{"formula": "rock salt lead(II) sulfide", "xc": "r2SCAN+rVV10", "mean on site force constant (Pb) [N/m]": 52, "mean on site force constant (S) [N/m]": 56}